compound & space group & case & lab value & theory & remark & result \\
\hline
Sc3Ru3SiP2 & P-62m & - & - & r2SCAN meta-GGA & - & E_above_hull 0.0 meV/atom; cohesive energy (E$_{coh}$) 5.97 eV/atom; electronic DOS g(E$_{F}$) 0.27 per eV per atom; Sommerfeld constant without mass enhancement 5.76 mJ/(mol K²); D$_{calc}$ 6.47 g/cm3 \\
monoclinic Rh$_{4}$Zr$_{2}$HfAs$_{4}$ & Pm & - & - & r2SCAN meta-GGA & - & E_above_hull 89 meV/atom; cohesive energy (E$_{coh}$) 5.57 eV/atom; electronic DOS g(E$_{F}$) 0.64 per eV per atom; Sommerfeld constant without mass enhancement 16.6 mJ/(mol K²); D$_{calc}$ 9.29 g/cm3; formation energy with SOC -0.937 eV/atom \\
tetragonal Zn$_{2}$Pt$_{2}$Co$_{2}$ZrHf & P$\bar{4}$m2 & - & - & PBEsol+DMFT & - & electronic specific heat coefficient C$_{el}$/T 38.912 mJ/(mol K²) \\
tetragonal In$_{3}$NiSc$_{12}$ & P4/mmm & - & - & r2SCAN meta-GGA & - & E_above_hull 85 meV/atom; cohesive energy (E$_{coh}$) 4.03 eV/atom; electronic DOS g(E$_{F}$) 0.82 per eV per atom; Sommerfeld constant without mass enhancement 31.0 mJ/(mol K²); D$_{calc}$ 4.40 g/cm3 \\
Ti4CoAu & P4/mmm & - & - & PBEsol+DMFT & - & electronic specific heat coefficient C$_{el}$/T 15.204 mJ/(mol K²) \\
Ca2Rh4PtB4 & Fmmm & - & - & r2SCAN meta-GGA & - & E_above_hull 0.0 meV/atom; cohesive energy (E$_{coh}$) 5.85 eV/atom; electronic DOS g(E$_{F}$) 0.10 per eV per atom; Sommerfeld constant without mass enhancement 2.5 mJ/(mol K²); D$_{calc}$ 8.02 g/cm3; formation energy with SOC -0.724 eV/atom \\
monoclinic CoHf$_{2}$Ge$_{2}$ & C2/m & - & - & PET-OMat, by thermodynamic integration & - & melting temperature from a universal interatomic potential 1667 K; uMLIP-predicted latent heat of melting 135.5 kJ/mol; volume change on fusion calculated with a universal interatomic potential 6.2 % \\
NaCl-type LaAs & - & - & - & DFT (PBEsol) & - & mean coefficient of linear thermal expansion at T = 300 K 9.706 10⁻⁶/K; Grüneisen coefficient at a temperature of 300 K 1.482; heat capacity C$_{p}$ at 300 K 48.92 J/(mol K); absolute entropy at 298.15 K 77.64 J/(mol K) \\
trigonal Mo$_{2}$VTiN$_{4}$ & P3m1 & (11$\bar{2}$0) face, film thickness 4.2 Å & - & PBEsol+DMFT & - & electronic specific heat coefficient C$_{el}$/T 10.504 mJ/(mol K²) \\
rhombohedral ZnAu$_{2}$PdY$_{4}$ & R$\bar{3}$m & ε_[11$\bar{2}$0] = -1%, uniaxial & - & PBEsol+DMFT & - & electronic specific heat coefficient C$_{el}$/T 9.456 mJ/(mol K²) \\
orthorhombic AlEr & Pbcm & - & density = 7.082 g/cm³ (X-ray density) & r2SCAN meta-GGA & - & E_above_hull 0.0 meV/atom; electronic DOS g(E$_{F}$) 0.60 per eV per atom; Sommerfeld constant without mass enhancement 2.84 mJ/(mol K²); D$_{calc}$ 7.13 g/cm3 \\
monoclinic GaIn$_{3}$Au$_{2}$Ca$_{2}$ & Cm & - & - & r2SCAN meta-GGA & - & E_above_hull 9 meV/atom; cohesive energy (E$_{coh}$) 3.26 eV/atom; electronic DOS g(E$_{F}$) 0.27 per eV per atom; Sommerfeld constant without mass enhancement 5.12 mJ/(mol K²); D$_{calc}$ 8.15 g/cm3; formation energy with SOC -0.644 eV/atom \\
monoclinic Ni$_{2}$F$_{5}$ & C2/m & - & - & r2SCAN+U & - & E_above_hull 99 meV/atom; electronic DOS g(E$_{F}$) 0.15 per eV per atom; Sommerfeld constant without mass enhancement 2.52 mJ/(mol K²); D$_{calc}$ 4.43 g/cm3 \\
Ti3AlCN & P-3m1 & - & Ti3AlCN (312 MAX phase, P63/mmc): density = 4.5 g/cm³ & r2SCAN meta-GGA & - & E_above_hull 19 meV/atom; cohesive energy (E$_{coh}$) 6.20 eV/atom; electronic DOS g(E$_{F}$) 0.44 per eV per atom; Sommerfeld constant without mass enhancement 6.18 mJ/(mol K²); D$_{calc}$ 4.43 g/cm3 \\
Ca3Au2Al7 & R-3m & - & - & r2SCAN meta-GGA & - & E_above_hull 41 meV/atom; cohesive energy (E$_{coh}$) 3.67 eV/atom; electronic DOS g(E$_{F}$) 0.38 per eV per atom; Sommerfeld constant without mass enhancement 10.8 mJ/(mol K²); D$_{calc}$ 4.85 g/cm3; formation energy with SOC -0.491 eV/atom \\
cubic PtPdCa$_{2}$H$_{6}$ & Fm$\bar{3}$m & - & - & r2SCAN meta-GGA & - & E_above_hull 14 meV/atom; cohesive energy (E$_{coh}$) 3.40 eV/atom; electronic DOS g(E$_{F}$) 0.14 per eV per atom; Sommerfeld constant without mass enhancement 3.3 mJ/(mol K²); D$_{calc}$ 6.30 g/cm3; formation energy with SOC -0.592 eV/atom \\
orthorhombic IrSc$_{3}$ & Immm & - & - & r2SCAN meta-GGA & - & E_above_hull 94 meV/atom; cohesive energy (E$_{coh}$) 5.41 eV/atom; electronic DOS g(E$_{F}$) 0.84 per eV per atom; Sommerfeld constant without mass enhancement 7.96 mJ/(mol K²); D$_{calc}$ 6.68 g/cm3; formation energy with SOC -0.598 eV/atom \\
MgBe2S3 & Cc & - & - & r2SCAN meta-GGA & - & lowest ω$_{opt}$(Γ) (< 0 if imaginary) 122.2 1/cm; mean coefficient of linear thermal expansion at T = 300 K 6.120 10⁻⁶/K; Grüneisen coefficient at a temperature of 300 K 0.781; heat capacity C$_{p}$ at 300 K 118.50 J/(mol K); absolute entropy at 298.15 K 110.34 J/(mol K) \\
rhombohedral Ti$_{2}$MnS$_{4}$ & R3m & - & - & r2SCAN meta-GGA & - & E_above_hull 39 meV/atom; cohesive energy (E$_{coh}$) 4.94 eV/atom; electronic DOS g(E$_{F}$) 0.27 per eV per atom; Sommerfeld constant without mass enhancement 4.41 mJ/(mol K²); D$_{calc}$ 3.45 g/cm3 \\
orthorhombic Cu$_{2}$SO & Fmmm & - & - & PBEsol+DMFT & - & electronic specific heat coefficient C$_{el}$/T 3.468 mJ/(mol K²) \\
Y3AlO & Pm-3m & - & - & PET-OMAD-S (machine-learned potential) & - & lowest ω$_{opt}$(Γ) (< 0 if imaginary) 152.1 1/cm; mean coefficient of linear thermal expansion at T = 300 K 10.78 10⁻⁶/K; Grüneisen coefficient at a temperature of 300 K 1.476; heat capacity C$_{p}$ at 300 K 114.50 J/(mol K); absolute entropy at 298.15 K 147.65 J/(mol K) \\
amorphous W58B37Ta5 & - & - & - & r2SCAN meta-GGA & a learned potential made the glass & electronic DOS g(E$_{F}$) 0.41 per eV per atom; γ$_{bare}$ 1.17 ×10⁻⁴ k_B/K per atom \\
Ge2TeSe & Pm & - & - & r2SCAN+rVV10 & - & vib. entropy (50 K) 27.2 J/(mol K); vib. entropy (100 K) 72.0 J/(mol K); vib. entropy (200 K) 133.2 J/(mol K); vib. entropy (298 K) 171.2 J/(mol K); vib. entropy (600 K) 240.0 J/(mol K); vib. entropy (1000 K) 290.8 J/(mol K) \\
Sc3AuZn2 & P4/mmm & - & - & r2SCAN meta-GGA & - & E_above_hull 4 meV/atom; cohesive energy (E$_{coh}$) 3.64 eV/atom; electronic DOS g(E$_{F}$) 0.66 per eV per atom; Sommerfeld constant without mass enhancement 9.36 mJ/(mol K²); D$_{calc}$ 6.83 g/cm3; formation energy with SOC -0.579 eV/atom \\